Simulation summary

SrTiSi$_2$O$_7$ in C2 / DFT-HSE06 / calculated E$_g$^dir: 4.67 eV / calculated E$_g$^SOC: 4.67 eV
Sr$_4$AlNbO$_8$ in P2$_1$/c / DFT-HSE06 / calculated E$_g$^dir: 4.61 eV / calculated E$_g$^SOC: 4.61 eV
C$_{10}$H$_{20}$O$_7$ in P$\bar{1}$ / DFT-HSE06 / calculated E$_g$^dir: 6.87 eV / calculated E$_g$^SOC: 6.83 eV
Tl2Se5 in C2/m / HSEsol / calculated E$_g$^dir: 0.76 eV / calculated E$_g$^SOC: 0.61 eV / density: 7.06 g/cm³ / E$_{compound}$ − E$_{competing}$ phases: 31 meV/atom
GaLiNa2P2 in #72 / DFT-HSE06 / calculated E$_g$^dir: 1.93 eV / calculated E$_g$^SOC: 1.71 eV
Li5YS4 in Immm / DFT-HSE06 / calculated E$_g$^dir: 3.50 eV / calculated E$_g$^SOC: 3.40 eV
GeAs$_2$Se$_5$ in P$\bar{4}$2$_1$m, without spin polarization / r2SCAN+rVV10 / calculated E$_g$^dir: 1.34 eV
Na2CeNpTe4 in P2/m / r2SCAN+rVV10 / calculated E$_g$^dir: 0.81 eV / calculated E$_g$^SOC: 0.61 eV
PbMnPa$_2$O$_8$ in Cmmm / DFT-HSE06 / calculated E$_g$^dir: 1.19 eV / calculated E$_g$^SOC: 0.60 eV
CoAu$_2$(CN)$_8$·8H$_2$O in P$\bar{1}$ / DFT-HSE06 / calculated E$_g$^dir: 4.04 eV / calculated E$_g$^SOC: 4.03 eV
Ag$_2$BeSnS$_4$ in I$\bar{4}$ / DFT-HSE06 / calculated E$_g$^dir: 2.08 eV / calculated E$_g$^SOC: 2.07 eV / calculated minimum direct band gap with spin-orbit coupling: 2.07 eV
Rb$_2$SeCl$_6$ in Fm$\bar{3}$m / GW (G0W0@r2SCAN) / calculated E$_g$^dir: 4.47 eV / Z$_{VBM}$: 0.77 / renormalisation factor Z at the conduction-band minimum: 0.79 / calculated E$_g$^SOC: 4.18 eV / calculated minimum direct band gap with spin-orbit coupling: 4.45 eV
Hf$_2$FePdBi$_2$ in I$\bar{4}$2d / DFT-HSE06 / calculated E$_g$^dir: 1.02 eV / calculated E$_g$^SOC: 1.03 eV / calculated minimum direct band gap with spin-orbit coupling: 1.07 eV
K$_3$MnO$_3$ in P2$_1$/c / r2SCAN+U / calculated E$_g$^dir: 2.20 eV
Na$_3$LiPu$_2$S$_6$ in C2/m / DFT-HSE06 / calculated E$_g$^dir: 1.74 eV
CuSnNb$_3$S$_6$ in P6$_3$ / DFT-HSE06 / calculated E$_g$^dir: 0.90 eV
ZnF2 in P42/nmc / DFT-HSE06 / calculated E$_g$^dir: 6.56 eV / calculated E$_g$^SOC: 6.31 eV [experiment: ZnF2 (P42/mnm): band gap 7.0 eV]
C$_{11}$H$_{23}$N$_3$OS$_2$ in P$\bar{1}$ / DFT-HSE06 / calculated E$_g$^dir: 3.99 eV / calculated E$_g$^SOC: 3.99 eV
Si$_2$C$_2$H$_3$Cl$_5$ in P$\bar{1}$ / DFT-HSE06 / calculated E$_g$^dir: 6.53 eV / calculated E$_g$^SOC: 6.45 eV
C4H6HgN8S2 in P21/c / DFT-HSE06 / calculated E$_g$^dir: 3.73 eV / calculated E$_g$^SOC: 3.72 eV / calculated minimum direct band gap with spin-orbit coupling: 3.72 eV
Tl$_3$CuMn$_2$Cl$_9$ in C2/m / DFT-HSE06 / calculated E$_g$^dir: 1.53 eV / calculated E$_g$^SOC: 1.53 eV
CsYGeS$_4$ in P2$_1$/m / DFT-HSE06 / calculated E$_g$^dir: 3.29 eV / calculated E$_g$^SOC: 3.17 eV
CsK2PrSb2O6 in P-3 / r2SCAN+rVV10 (remark: 4f levels left out) / calculated E$_g$^dir: 3.45 eV
Si$_9$Se$_2$ in P$\bar{4}$m2 / DFT-HSE06 / calculated E$_g$^dir: 0.81 eV / calculated E$_g$^SOC: 0.79 eV
CaCl$_2$ (calcium chloride) in Pbcn / DFT-HSE06 / calculated E$_g$^dir: 7.17 eV / calculated E$_g$^SOC: 7.16 eV [experiment: CaCl2 (Pnnm): band gap 10.5 eV (single crystal, XPS and quantum yield)]
Cu$_8$SnS$_6$ in Pmn2$_1$ / DFT-HSE06 / calculated E$_g$^dir: 1.33 eV / calculated E$_g$^SOC: 1.33 eV / density: 5.12 g/cm³ / E$_{compound}$ − E$_{competing}$ phases: 61 meV/atom
Rb$_2$K$_2$HgP$_2$ in R$\bar{3}$m / DFT-HSE06 / calculated E$_g$^dir: 1.64 eV / calculated E$_g$^SOC: 1.53 eV / calculated minimum direct band gap with spin-orbit coupling: 1.62 eV
ErCuW$_2$O$_8$ in P2/c / DFT-HSE06 (remark: 4f levels left out) / calculated E$_g$^dir: 2.27 eV / calculated E$_g$^SOC: 2.03 eV / calculated minimum direct band gap with spin-orbit coupling: 2.21 eV
SnGeAs$_3$P in P2 / DFT-HSE06 / calculated E$_g$^dir: 1.68 eV / density: 4.55 g/cm³
MnPS3 in C2/m / r2SCAN0 / calculated E$_g$^dir: 4.29 eV [experiment: band gap 3.0 eV (monoclinic)]
C$_4$H$_4$CoN$_2$O$_6$V$_2$ in C2/c / DFT-HSE06 / calculated E$_g$^dir: 3.00 eV
cotunnite-type calcium hydride / r2SCAN0 / calculated E$_g$^dir: 5.95 eV